Computed values

Crystal, Symmetry, System, Theory, "Formation energy (charge 0, Fermi level at VBM) [eV]", "Formation energy (charge -1, Fermi level at VBM) [eV]", "Formation energy (charge -2, Fermi level at VBM) [eV]"
Sr2V2O7, C2/m, "Sr vacancy, in the growth that favours it most", r2SCAN with HSE06 band edges, 4.28, 5.52, 7.13